First-principles data

With r²SCAN, we obtain for orthorhombic Ga6Sr5 (Cmmm, orthorhombic) a reflectance at 450 nm of 44 %, a reflectance at 550 nm of 43 %, a reflectance at 633 nm of 46 % and a reflectance at 650 nm of 47 %.
With r²SCAN+rVV10, we obtain for tetragonal BeLa2Sb4 (P-4m2, tetragonal) a reflectance at 450 nm of 42 %, a reflectance at 550 nm of 43 %, a reflectance at 633 nm of 44 % and a reflectance at 650 nm of 43 %.
With r²SCAN, we obtain for orthorhombic RhScGe (Pnma, orthorhombic) a reflectance at 450 nm of 46 %, a reflectance at 550 nm of 50 %, a reflectance at 633 nm of 45 % and a reflectance at 650 nm of 46 %.
Calculations on orthorhombic NiPrC2 (Amm2, orthorhombic) with r²SCAN yield a reflectance at 450 nm of 37 %, a reflectance at 550 nm of 36 %, a reflectance at 633 nm of 39 % and a reflectance at 650 nm of 40 %.
With r²SCAN, we obtain for NiPdPtAu (P4mm) a reflectance at 450 nm of 60 %, a reflectance at 550 nm of 67 %, a reflectance at 633 nm of 70 % and a reflectance at 650 nm of 70 %.
Calculations on monoclinic AgLiBr3 (Cc, monoclinic) with r²SCAN+rVV10 yield a reflectance at 450 nm of 9 %, a reflectance at 550 nm of 17 %, a reflectance at 633 nm of 23 % and a reflectance at 650 nm of 25 %.
Calculations on tetragonal GaIn2 (I4/mcm, tetragonal) with r²SCAN yield a reflectance at 450 nm of 88 %, a reflectance at 550 nm of 88 %, a reflectance at 633 nm of 88 % and a reflectance at 650 nm of 88 %.
Calculations on orthorhombic RuMg2Y (Cmcm, orthorhombic) with r²SCAN yield a reflectance at 450 nm of 55 %, a reflectance at 550 nm of 56 %, a reflectance at 633 nm of 55 % and a reflectance at 650 nm of 56 %.
Calculations on monoclinic RhFe4 (C2/m, monoclinic) with r²SCAN yield a reflectance at 450 nm of 52 %, a reflectance at 550 nm of 55 %, a reflectance at 633 nm of 58 % and a reflectance at 650 nm of 59 %.
With r²SCAN+rVV10, we obtain for CuTeSe4 (P2/c) a reflectance at 450 nm of 43 %, a reflectance at 550 nm of 44 %, a reflectance at 633 nm of 46 % and a reflectance at 650 nm of 46 %.
With r²SCAN, we obtain for orthorhombic Zn5CuY2 (Cmcm, orthorhombic) a reflectance at 450 nm of 46 %, a reflectance at 550 nm of 64 %, a reflectance at 633 nm of 70 % and a reflectance at 650 nm of 71 %.
Calculations on trigonal Zr2Mg7 (P-31m, trigonal) with r²SCAN yield a reflectance at 450 nm of 73 %, a reflectance at 550 nm of 67 %, a reflectance at 633 nm of 68 % and a reflectance at 650 nm of 68 %.
With r²SCAN, we obtain for orthorhombic PdCa2Ge (Amm2, orthorhombic) a reflectance at 450 nm of 41 %, a reflectance at 550 nm of 48 %, a reflectance at 633 nm of 55 % and a reflectance at 650 nm of 54 %.
Calculations on orthorhombic In4Pd4Y3 (Immm, orthorhombic) with r²SCAN yield a reflectance at 450 nm of 55 %, a reflectance at 550 nm of 49 %, a reflectance at 633 nm of 52 % and a reflectance at 650 nm of 54 %.
With r²SCAN, we obtain for orthorhombic Ti5C4N (Immm, orthorhombic) a reflectance at 450 nm of 45 %, a reflectance at 550 nm of 44 %, a reflectance at 633 nm of 44 % and a reflectance at 650 nm of 43 %.
With r²SCAN, we obtain for orthorhombic Sn2Ga2Ba3 (Immm, orthorhombic) a reflectance at 450 nm of 45 %, a reflectance at 550 nm of 48 %, a reflectance at 633 nm of 42 % and a reflectance at 650 nm of 43 %.